Crystal & Space group & Functional & Result \\
\hline
FeNbO4 & I41md & HSE & volume of the conventional unit cell (24 atoms) 265.0 Å³ \\
orthorhombic SrO2 & Immm, No. 71 & r²SCAN & volume of the conventional unit cell 91.25 Å³; number of formula units Z 2 \\
triclinic Rb2ScInI4Br2 & P-1, No. 2 & r²SCAN & volume of the conventional unit cell (10 atoms) 421.6 Å³ \\
Cu3Au-type Pt3Sn & - & GGA-PBE & volume of the conventional unit cell (Z = 1) 67.59 Å³ \\